crystal & symmetry & functional & average N-site bond length (4 nearest neighbors) [angstrom] \\
\hline
Ga$_{5}$In$_{3}$N$_{7}$Sb & Pm, monoclinic & r²SCAN & 2.047 \\